crystal	symmetry	case	functional	remark	result
sodium strontium bromide NaSr3Br7	Cmcm, #63	-	r2SCAN+rVV10	-	electric field gradient (EFG) Vzz at sodium nuclei 0.78 ×10²¹ V/m²; ηQ(Na) 0.87; size of the Na NMR quadrupolar coupling CQ 1.97 MHz; highest Na NQR frequency 1.10 MHz
C4H8N3O4As	P1, #1	-	PBEsol+D3(BJ)	-	theoretical band gap 3.46 eV
strontium tantalum nitride Sr3TaN3	Cmcm, #63	with the lattice vectors of Ca3TaN3	PBEsol	-	theoretical band gap 0.57 eV
TiF4	C2/c	-	r2SCAN+rVV10	-	one-dimensional r.m.s. amplitude of vibration of titanium atoms at 0 K 0.049 Å; one-dimensional r.m.s. amplitude of vibration of fluorine atoms at 0 K 0.070 Å
Li2Ba2CeS5	C2/m	-	r²SCAN	-	ΔE(VB1–VB2) 0.00 eV
SF7B	P23, #195	-	HSE06+D3	-	theoretical band gap 7.74 eV
amorphous hafnium aluminum zirconium oxide (Al/(Hf+Al+Zr) = 0.29, Zr/(Hf+Al+Zr) = 0.07)	-	-	r2SCAN+rVV10	a learned potential made the glass	constant-volume specific heat (harmonic approximation, 100 K) 0.127 kJ/(kg K); constant-volume specific heat (harmonic approximation, 150 K) 0.195 kJ/(kg K); constant-volume specific heat (harmonic approximation, 200 K) 0.252 kJ/(kg K); constant-volume specific heat (harmonic approximation, 250 K) 0.295 kJ/(kg K); constant-volume specific heat (harmonic approximation, 300 K) 0.328 kJ/(kg K); constant-volume specific heat (harmonic approximation, 400 K) 0.370 kJ/(kg K)
beta′-MoO3	P21/c	-	r²SCAN	-	αe 2.34; effective longitudinal optical phonon frequency 66 meV